CN3NbTi3 (R3m, No. 160) was studied in r2SCAN, where its phonon-limited in-plane resistivity ρ_ab at 300 K equals 23.93 micro-ohm cm, its phonon-induced electrical resistivity in the c direction at 300 K equals 41.77 micro-ohm cm, its electron-phonon coupling constant λ equals 0.788 and its electron MFP at 300 K equals 3.249 nm.